At the r2SCAN+U level, CsNiP3O9 (space group R3) shows an O 2p orbital occupancy per atom of 5.1 and an O 2p-band center vs. VBM (occupied states) of -3.20 eV.
According to r2SCAN+U, A-site-ordered perovskite Cu$_{3}$Mn$_{4}$O$_{12}$Sm has an imaginary part of the interband dielectric function at 0.5 eV of 4.6, an imaginary part of the interband dielectric function at 0.75 eV of 2.1, an imaginary part of the interband dielectric function at 1 eV of 1.5, an imaginary part of the interband dielectric function at 1.25 eV of 1.4, an imaginary part of the interband dielectric function at 1.5 eV of 2.1 and an imaginary part of the interband dielectric function at 2 eV of 3.5.
At the DFT-PBEsol level, Ba$_{2}$NbO$_{6}$Sn (space group Fm$\bar{3}$m, No. 225) (on the lattice of Ba2SnBiO6) shows a density of electronic states g(E) within roughly 0.2 eV on either side of the Fermi level of 0.186 states/eV per atom.
According to DFT-r2SCAN, BiZr$_{7}$ (space group Fm$\bar{3}$m, No. 225) has an E$_{f}$ of -0.10 eV/atom.
According to DFT-r2SCAN, VPd5 (space group Cmmm) has an electric field gradient (EFG) V$_{zz}$ at vanadium nuclei of 2.20 ×10²¹ V/m², a V quadrupolar asymmetry parameter η$_{Q}$ of 0.41, an absolute value of eQV_zz/h at the vanadium nucleus of 2.77 MHz and a frequency of the uppermost V NQR line of 0.584 MHz.
According to LAK, L12 AgPt$_{3}$ (-0.8% uniaxial strain along [001]) has an average Fermi velocity of 4.082 10⁵ m/s, a total energy per atom referenced to zero strain of 0.235 meV atom⁻¹ and a stress along the uniaxial loading direction (positive for tension) of -0.617 GPa.
At the DFT-r2SCAN level, PtSnTm (space group P$\bar{6}$2m, No. 189) shows a partial DOS of Tm 5d states at E$_{F}$ per eV and Tm atom of 0.34, a partial DOS of Pt 5d states at E$_{F}$ per eV and Pt atom of 0.14, a partial DOS of Sn 5s states at E$_{F}$ per eV and Sn atom of 0.026 and a partial DOS of Sn 5p states at E$_{F}$ per eV and Sn atom of 0.18.
According to r2SCAN + spin-orbit coupling, CoInS$_{3}$Ta (space group P2$_{1}$/m, No. 11) has a Co orbital moment for magnetization along the b axis of 0.064 μB.